Computed values

1. BaPdHfS3 (Ama2): r2SCAN total magnetic moment per atom 0.00 μB/atom